Compound, Space group, Case, Functional, Remark, Surface energy per unit area [J/m²]
Ni2AgIn2, P3m1, "(11-20) surface, 6.4 Å film", r²SCAN, -, 1.1
tetragonal SnGe2Si (213) surface, "I-42d, #122", -, r²SCAN, may be polar, 1.1
hexagonal Ti3Ir2Zn3 (10-10) surface, "P-62m, #189", film thickness 18.1 Å, PBEsol, -, 2.4
hexagonal Nb3AlC2 (0001) surface, "P63/mmc, #194", -, r²SCAN, -, 2.5
B6As2P, Fddd, (001) surface, r2SCAN+rVV10, -, 0.2
Bi3S4Cl, R3m, (01-12) surface, r²SCAN, perhaps lowered by a distortion, 0.3
hexagonal SrPtGa (11-20) surface, "P-6m2, #187", film thickness 8.6 Å, PET-OMAD-S (machine-learned potential), -, 0.9
Bi4MgO8, P-1, "(001) surface, ending in half a plane of Bi over Bi and O", r²SCAN, -, 0.4
orthorhombic BaLa2Te4 (001) surface, "Cmcm, #63", "outermost layer a half-occupied layer of BaTe, subsurface Te", r2SCAN+rVV10, -, 0.6
trigonal Mg3Co2Ru (11-22) surface, "P-3m1, #164", -, r²SCAN, -, 1.2
orthorhombic LaNiIn4 (100) surface, "Cmcm, #63", "outermost layer LaNiIn4, subsurface LaNiIn4", r²SCAN, -, 0.9
monoclinic Ba2Ca(BO3)2 (001) surface, "C2/m, #12", -, r²SCAN, -, 0.4
ScZrF7, Cmcm, (100) surface, r2SCAN+rVV10, -, 0.5
V8Co, R-3, (11-20) surface, r²SCAN, -, 2.8
tetragonal BePt4S5 (103) surface, "I-4m2, #119", -, r²SCAN, may be polar, 1.1
1T-HfS2, P-3m1, (0001) surface, r2SCAN+rVV10, -, 0.2
KYMnWO6, P21, (001) surface, r2SCAN+U, -, 0.6
tetragonal CaPd8 (411) surface, "I4/mmm, #139", -, r²SCAN, -, 1.4
Sc6Ag5, Immm, (114) surface, r²SCAN, perhaps lowered by a distortion, 1.3
rhombohedral S (sulfur), "R-3, #148", (10-10) facet, r2SCAN+D4, -, 0.1
monoclinic LiSrMgSiN3 (11-2) surface, "C2/m, #12", -, r²SCAN, -, 1.1
VNiSb, F-43m, (331) surface, r2SCAN+rVV10, -, 1.6
Hf3Nb2Ga3, P63/mcm, "(10-11) surface, ending in half a plane of Hf over Ga", r²SCAN, -, 2.3
tetragonal AgGaGeSiP4 (110) surface, "I-4, #82", -, r²SCAN, may be polar, 0.8